Simulation summary

HSE03 gives AsFe₃ (P6₃/mmc) a magnetic moment per formula unit of 8.32 μB. r²SCAN+U gives distorted inverse spinel CuLiO₄V (remark: in its own antiferromagnetic order) a magnetic moment per formula unit of 0.00 μB. r²SCAN+U predicts that NiO₆Sr₂Ta (Fm3̄m) has a magnetic moment per formula unit of 1.0 μB. r²SCAN+D4 gives ZrNI (C2/c) a magnetic moment per formula unit of 0.00 μB. r²SCAN gives Ce₃La₆N₁₀ (R3̄m) a magnetic moment per formula unit of 0.00 μB. r²SCAN predicts that HfMo₄Zr (F4̄3m) has a magnetic moment per formula unit of 0.00 μB. r²SCAN gives GeNi₄Y (P6₂22) a magnetic moment per formula unit of 0.00 μB. r²SCAN gives Bi₂Se₄Zn (Fd3̄m) a magnetic moment per formula unit of 0.00 μB. vdW-DF3-opt2 predicts that HoIr (Pm3̄m) (remark: 4f moments left out) has a magnetic moment per formula unit of 0.00 μB. r²SCAN+U predicts that Al₂FeO₄ (Fd3̄m) (remark: in its own antiferromagnetic order) has a magnetic moment per formula unit of 0.00 μB. PBE+U gives Cs₃Mn₂O₈V (P3̄m1) (remark: another spin order may be lower) a magnetic moment per formula unit of 6.01 μB. LDA predicts that BiMn₂ (P4/nmm) (remark: not the ground state) has a magnetic moment per formula unit of 7.18 μB. r²SCAN gives O₆Pb₂PdTe (R3̄) a magnetic moment per formula unit of 0.00 μB. r²SCAN+rVV10 predicts that AsCu₂NaSe₄ (I4̄2m) has a magnetic moment per formula unit of 0.00 μB. r²SCANh predicts that 2-MnP4 (P-1) has a magnetic moment per formula unit of 0.00 μB. r²SCAN gives Be₃Co₄P (I4/mmm) a magnetic moment per formula unit of 0.00 μB. GGA-PBEsol gives CoPt3Al2 (Cm) (remark: another spin order may be lower) a magnetic moment per formula unit of 0.99 μB. r²SCAN predicts that CaRu3Si2 (P6/mmm) has a magnetic moment per formula unit of 0.00 μB. HISS gives LaO₄SrV (I4mm) (remark: other calculations of this phase find no net moment) a magnetic moment per formula unit of 2.00 μB. PBE+U predicts that CdFe₄O₈Zn (Pmmn) has a magnetic moment per formula unit of 0.00 μB. GGA-PBE gives LaCr2BO6 (R32) a magnetic moment per formula unit of 0.00 μB. r²SCAN gives Sb₇Ti₄Zr₆ (P3̄1m) (remark: the magnetic order is undecided) a magnetic moment per formula unit of 0.05 μB. r²SCAN+rVV10 predicts that ZnGa2SiS6 (Pna21) has a magnetic moment per formula unit of 0.00 μB. r²SCAN gives F₅H₂K₃O₂Zn₂ (C2) a magnetic moment per formula unit of 0.00 μB. HSE gives As₃Ba₂CuZn₂ (P6₃/mmc) a magnetic moment per formula unit of 0.00 μB. HSE06+D3 predicts that Al₂AsBi (I4̄2d) has a magnetic moment per formula unit of 0.00 μB. r²SCAN+rVV10 predicts that BPSe₄ (I222) has a magnetic moment per formula unit of 0.00 μB. r²SCAN+U gives cavoite (CaO₇V₃) a magnetic moment per formula unit of 0.00 μB. r²SCAN+rVV10 gives C14H32Cl8Fe2N4O6 (P-1) a magnetic moment per formula unit of 0.00 μB. GGA-PBE predicts that Cu₃LiO₂ (Ibam) has a magnetic moment per formula unit of 0.00 μB. r²SCAN0 predicts that Ba₂Cl₆Ra (Immm) has a magnetic moment per formula unit of 0.00 μB. LDA gives AuNb₂Ta (Cmmm) a magnetic moment per formula unit of 0.00 μB.